Calculations on cubic aluminum nitride (space group F-43m, no. 216) with r2SCAN+rVV10 yield a magnetic moment of 0.00 μB/formula unit.
With HSE06, we obtain for Ga2 Ge1 N4 Zn1 (space group Pmn21, no. 31) a net moment m per formula unit of 0.00 Bohr magnetons.
Calculations on Br8 Cs1 Tl1 V2 (space group R-3, no. 148) with r2SCAN+U+rVV10 yield a magnetic moment of 4.00 μB/formula unit.
Calculations on KIO3 (space group P-421c) with r2SCAN yield a total spin moment of 0.00 μB/formula unit.
Calculations on Bi7 Cl40 K16 Tl1 (space group Cm, no. 8) with HSEsol yield a magnetic moment per formula unit of 0.00 μB.
Calculations on Al1 N3 O1 Si2 (space group P21/m, no. 11) with r2SCAN yield a total spin moment per formula unit of 0.00 μB.
Calculations on Mg1 Mn1 Se1 Te1 (space group Pmm2, no. 25) with LDA yield a total magnetic moment of 0.00 μB/formula unit.
With r2SCAN, we obtain for Cr2 H6 Ti1 (space group Immm, no. 71) a magnetic moment of 5.20 μB per formula unit.
Calculations on C1 N1 Sc1 Ti1 (space group R3m, no. 160) with r2SCAN yield a total magnetic moment of 0.00 μB/formula unit.
With r2SCAN, we obtain for Ag2 F7 K1 (space group C2, no. 5) a total spin moment of 0.00 μB per formula unit.
Calculations on Ni2PdO4 (space group Cmmm) with r2SCAN+U yield a magnetic moment per formula unit of 0.00 μB.
With r2SCAN, we obtain for Co2 N2 U1 (space group R-3m, no. 166) a magnetic moment of 4.58 μB per formula unit.
Calculations on ScB2C2 (space group Pbam) with r2SCAN yield a net moment of 0.00 μB/formula unit.
Calculations on Ba1 Co1 O6 Os1 (space group P312, no. 149) with r2SCAN+U yield a total spin moment of 0.00 μB per formula unit.
Calculations on Pd5 Sb5 Ti4 (space group I-4, no. 82) with r2SCAN yield a net magnetic moment of 0.00 μB per formula unit.
Calculations on In1 Sb3 Te6 (space group R3m, no. 160) with HSE06+D3 yield a magnetic moment of 0.00 μB per formula unit.